{"compound": "(211)-oriented La₃Rh₃Sb₄ surface", "space_group": "I4̄3d, #220", "method": "r²SCAN", "surface energy [J/m2]": 0.87}
{"compound": "(001)-oriented CdGePSbSn surface", "space_group": "P1, #1", "method": "r²SCAN", "surface energy [J/m2]": 0.53}
{"compound": "MgMo3Co4Ge4", "space_group": "P-43m", "system": "(100) surface, no spin", "method": "r²SCAN+rVV10", "surface energy [J/m2]": 2.74}
{"compound": "Mg2PdCu3", "space_group": "R-3m", "system": "(10-11) surface", "method": "r²SCAN", "surface energy [J/m2]": 1.41}
{"compound": "(112̄1)-oriented Er₆Pd₂Si surface", "space_group": "P6̄2m, #189", "method": "r²SCAN+rVV10", "surface energy [J/m2]": 1.31}
{"compound": "(111)-oriented Rb₂Te₃ surface", "space_group": "Pnma, #62", "method": "r²SCAN+rVV10", "surface energy [J/m2]": 0.27}
{"compound": "(201)-oriented BeO₄Rh₂ surface", "space_group": "Pnma, #62", "method": "r²SCAN+U", "remark": "may be polar", "surface energy [J/m2]": 2.13}
{"compound": "Zr4NiCu", "space_group": "P4/mcc", "system": "(101) surface, 6.0 Å film", "method": "r²SCAN", "surface energy [J/m2]": 1.80}
{"compound": "(001)-oriented AuKS₃ surface", "space_group": "C2/c, #15", "system": "film thickness 6.9 Å", "method": "PBEsol", "surface energy [J/m2]": 0.10}
{"compound": "(100)-oriented Po₂V surface", "space_group": "C2/m, #12", "method": "r²SCAN+rVV10", "remark": "perhaps lowered by a distortion", "surface energy [J/m2]": 0.61}
{"compound": "YSc2Pd3", "space_group": "P4/mmm", "system": "(110) surface, 9.4 Å film", "method": "HSE06", "remark": "doubtful: it includes the strain energy of another functional's geometry", "surface energy [J/m2]": 1.13}
{"compound": "(110)-oriented Cs₂O₃Pb₂ surface", "space_group": "I2₁3, #199", "method": "r²SCAN+rVV10", "remark": "may be polar", "surface energy [J/m2]": 0.51}
{"compound": "(010)-oriented Al₃Si₂Tm₂ surface", "space_group": "C2/m, #12", "system": "Al3Si2Tm2-terminated, with Al3Si2Tm2 beneath", "method": "r²SCAN", "surface energy [J/m2]": 1.38}
{"compound": "AgCN", "space_group": "R3m", "system": "(10-10) surface", "method": "r²SCAN+rVV10", "surface energy [J/m2]": 0.19}
{"compound": "(011̄2)-oriented B₆O₁₂Te surface", "space_group": "R3̄, #148", "method": "r²SCAN", "remark": "perhaps lowered by a distortion", "surface energy [J/m2]": 0.74}
{"compound": "(110)-oriented palladium monoselenide surface", "space_group": "P4₂/m, #84", "method": "r²SCAN", "surface energy [J/m2]": 0.73}
{"compound": "(331)-oriented AlGeNi surface", "space_group": "F4̄3m, #216", "system": "treated as non-magnetic", "method": "r²SCAN+rVV10", "surface energy [J/m2]": 1.76}
{"compound": "(110)-oriented ordered InAs₀.₄Sb₀.₆ surface", "space_group": "C2/m, #12", "system": "film thickness 7.8 Å", "method": "PBEsol", "remark": "doubtful: the cells may differ in a second way, such as a distortion that only some of them made, so their differences needn't come from the stated change", "surface energy [J/m2]": 0.39}
{"compound": "(101̄1)-oriented elemental rhodium surface", "space_group": "P6₃/mmc, #194", "system": "terminated by half a layer of Rh, with Rh and Rh beneath", "method": "r²SCAN", "surface energy [J/m2]": 2.44}
{"compound": "Ca2PdAl3", "space_group": "P63/mmc", "system": "(10-10) surface, 4.8 Å film", "method": "PET-OMAD-S (machine-learned potential)", "surface energy [J/m2]": 0.85}
{"compound": "MnGa3(NO2)4(NO3)16", "space_group": "P1", "system": "(010) surface", "method": "r²SCAN+rVV10", "remark": "perhaps lowered by a distortion", "surface energy [J/m2]": 0.27}
{"compound": "(100)-oriented calcium scandium oxide surface", "space_group": "Pmmn, #59", "method": "r²SCAN", "surface energy [J/m2]": 1.24}
{"compound": "Fr3(TeO3)At", "space_group": "P3", "system": "(01-11) surface", "method": "r²SCAN", "surface energy [J/m2]": 0.10}
{"compound": "ZrSe3", "space_group": "Cmcm", "system": "(130) surface, ending in Se over Se (out of ZrSe), Zr (out of ZrSe), Se and Se", "method": "r²SCAN+rVV10", "surface energy [J/m2]": 0.37}